First-principles data

Compound & Symmetry & Method & Remark & Magnetic moment [μB/formula unit] \\
\hline
NdNi2Sn2 & P4/nmm & r2SCAN & 4f moments left out & 0.00 \\
Cs3CrF7 & P4/mbm & r2SCAN & another spin order may be lower & 2.00 \\
Zr5GaSn3 & P63/mcm & r2SCAN & - & 0.00 \\
rhombohedral CuFeSn$_2$O$_6$ & No. 146 & HSE06 & another spin order may be lower & 5.0 \\
trigonal Sc$_3$Zr$_4$Hg$_4$B$_{12}$ & No. 164 & r2SCAN & - & 0.00 \\
tetragonal FeO$_2$ & No. 136 & r2SCANh & - & 0.00 \\
CeCd3 & I4/mmm & HSE06 & another spin order may be lower & 1.07 \\
rhombohedral LiBiBr$_6$ & No. 148 & r2SCAN+rVV10 & - & 0.00 \\
monoclinic Co$_4$PtNi$_8$ & No. 12 & PBEsol & - & 12.24 \\
NaCl-type GdN & - & PBE & - & 7.00 \\
B8 BeSe & - & HSE06 & - & 0.00 \\
Ru5Co3 & Im-3m & PBEsol+SOC & doubtful; another spin order may be lower & 6.38 \\
LaB3O6 & P21 & HSE06 & - & 0.00 \\
Ti6Nb3Pd & P21/m & r2SCAN & - & 0.00 \\
MnCd2Bi3S6 & C2/m & PBEsol & not the ground state & 2.92 \\
trigonal Mg$_2$O(OH)$_2$ & No. 164 & r2SCAN+D3 & - & 0.00 \\
Nb7VSi8O32 & Cm & r2SCAN & the magnetic order is undecided & 0.00 \\
rhombohedral La$_3$NdO$_6$ & No. 148 & HSE06 & 4f moments left out & 0.00 \\
rhombohedral FeReSiO$_7$ & No. 146 & r2SCAN+U & - & 0.00 \\
Ba$_{2}$O$_{6}$RuSn & P4/mmm, #123 & PBEsol & another spin order may be lower & 0.69 \\
orthorhombic FeCoNi & No. 44 & LDA & - & 4.76 \\
rosiaite-type PbSb$_2$O$_6$ & - & HSE06 & - & 0.00 \\
orthorhombic NbZrVN$_3$ & No. 42 & r2SCAN & - & 0.00 \\
kesterite Cu2CdGeS4 & I-4 & r2SCAN & - & 0.00 \\